First-principles data

formula  space group  system  theory  remark  result
URuSn  P31m  aluminum at the tin position, 1 out of 9  MACE-MPA-0 (machine-learned potential)  -  substitution energy -0.24 eV
IrSe2F  R3m  -  r²SCAN+rVV10  -  mean Bader basin volume (Ir) 18.4 Å³; mean Bader basin volume (Se) 22.1 Å³; mean Bader basin volume (F) 17.7 Å³
Gd2Ti4O11  C2/c  temp. 300 K  r²SCAN  -  frequency below which heat is carried in 100 nm grains (50%) 62 cm-1; frequency below which heat is carried in 100 nm grains (90%) 281 cm-1
Nd3O3(PO4)  C2/m  -  r²SCAN  -  mean Bader basin volume (Nd) 17.4 Å³; mean Bader basin volume (P) 2.8 Å³; mean Bader basin volume (O) 15.4 Å³
MgB2C2  Cmce  carbon monovacancy, 8f (0, 0.08, 0.77), growth conditions giving the lowest defect formation energy  r²SCAN with HSE06 band edges  further charges may be stable  formation energy with Fermi level at valence band top (charge +3) 1.80 eV; formation energy with Fermi level at valence band top (charge +2) 1.55 eV; formation energy with Fermi level at valence band top (charge +1) 2.47 eV; formation energy with Fermi level at valence band top (charge 0) 3.76 eV
AsS2  C2  sheet, 3 layers  rVV10  -  surface electron affinity 3.99 eV
Mo5Ge3  I4/mcm  -0.75% uniaxial strain along [110]  r²SCAN  -  mean transverse strain 0.218 %
MnRuRhZn  F-43m  -  r²SCAN  -  states at the Fermi level per eV per atom of its element (Mn 3d) 0.44; states at the Fermi level per eV per atom of its element (Ru 4d) 0.93; states at the Fermi level per eV per atom of its element (Rh 4d) 0.56; states at the Fermi level per eV per atom of its element (Zn 3d) 0.028
Cs3KRu2O8  P-3m1  -  r²SCAN  -  Curie Weiss temperature -17 K
CaZn2  Imma  -  r²SCAN  -  nearest neighbours (Zn–Zn) 2.61 Å; nearest neighbours (Ca–Zn) 3.09 Å
LaPaO4  P4/mmm  temperature: 300  r²SCAN  -  lattice thermal conductivity in its best direction at 300 K by the Boltzmann equation in r2SCAN 5.36 W/(m K); mean lattice thermal conductivity with one isotope of each element at 300 K by the Boltzmann equation in r2SCAN 4.78 W/(m K); share of the heat-carrying phonons' scattering that is by four-phonon collisions at 300 K by the Boltzmann equation in r2SCAN 9.7 %; free path beyond which half of the heat is carried at 300 K by the Boltzmann equation in r2SCAN 4.0 nm; lattice thermal conductivity along a at 300 K by the Boltzmann equation in r2SCAN 5.36 W/(m K); lattice thermal conductivity along b at 300 K by the Boltzmann equation in r2SCAN 5.36 W/(m K)
Ta4Rh5Sb5  I-4  (110) surface, terminated by Rh over TaSb, from the bulk band edges  HSE  -  surface ionization energy 4.93 eV
Y3ScO6  Cmc21  temp. 600 K  r²SCAN  -  frequency below which heat is carried (50%) 68 cm-1; frequency below which heat is carried (90%) 214 cm-1
Na3Np2NbN6  P-1  -  r²SCAN  -  cohesive energy 5.00 eV/atom; density 7.22 g/cm³; formation energy with spin-orbit coupling -1.101 eV/atom
P63/mmc AgAlO2(11-20) on C2/c Nb2O5(001)  -  -  r²SCAN+rVV10  -  work of separation 1.36 J/m²; shortest distance across 1.90 Å; interface dipole -1.61 eV
Na2ICl  R-3m  -  r²SCAN  -  bulk modulus 21 GPa
IrPtBi4  P2/m  -  r²SCAN+rVV10  -  states at the Fermi level 0.60 per eV per atom
cubic LiI(110) covered by monoclinic Cu2SnS3(010)  -  -  r²SCAN+rVV10  -  work of separation 0.412 J/m²; shortest distance across 2.34 Å; interface dipole 0.0874 eV
amorphous Si0.86Ge0.14Ox  -  -  r²SCAN+rVV10  a learned potential made the glass  density 2.507 g/cm³; Young's modulus 66.405 GPa; mean coordination of the cations 4.010; mean bond length 1.639 Å; formation energy -2.792 eV/atom
arsenopyrite-type OsAsS  -  -  r²SCAN  -  electrons per atom (filled shells, S 3p) 4.2; band centre from the valence band top (filled shells, S 3p) -5.08 eV
LiBa2Fe2N3  C2/c  at 300 K  r²SCAN  -  lattice thermal conductivity (a) 3.7 W/(m K); lattice thermal conductivity (b) 3.2 W/(m K); lattice thermal conductivity (c) 3.1 W/(m K)
In2P3N5  I-4m2  under an applied pressure of 2 GPa  HSE  -  calculated band gap 0.00 eV
SrIr2Al10  Cmcm  -  r²SCAN  -  calculated band gap with spin-orbit coupling 0.00 eV
Er3CoGaS7  P63  -  r²SCAN  -  nearest neighbours (Ga–S) 2.24 Å; nearest neighbours (Co–S) 2.43 Å; nearest neighbours (Er–S) 2.71 Å